DFT results

Q: What does r²SCAN give for EuRh3B (Pm-3m)?
A: The unit cell volume is 75.00 Å³ and the number of atoms in the cell is 5.

Q: What does r²SCAN give for Nd2CN2O2 (P-3m1)?
A: The cell volume is 107.8 Å³ and the number of atoms in the cell is 7.

Task: estimate the PBEsol result for lithium magnesium iron oxide (LiMgFeO3) (Imm2) (remark: doubtful: it relaxed to a cell whose proportions differ from the given one's by over 8%).
Answer: cell volume V (Z = 2) 107.4 Å³

Q: What does PBEsol give for B4NP2As (P3m1)?
A: The volume of the unit cell is 85.46 Å³ and the number of formula units Z is 1.

Task: estimate the r²SCAN result for half-Heusler BiCoZr.
Answer: cell volume 236.6 Å³ and number of atoms in the cell 12

Task: estimate the PBE+rVV10L result for SnP3 (tin triphosphide) (R-3m).
Answer: unit cell volume (hexagonal axes) 504.6 Å³ and number of atoms in the cell 24

Task: estimate the r²SCAN+rVV10 result for cesium silver zirconium selenide (Cs2Ag2ZrSe4) (C222).
Answer: unit cell volume (Z = 2) 563.2 Å³

Q: What does r²SCAN+D3(BJ)-ATM give for LaLuAl2O6 (P4/mmm)?
A: The unit cell volume (10 atoms) is 102.5 Å³ and the volume per atom is 10.25 Å³.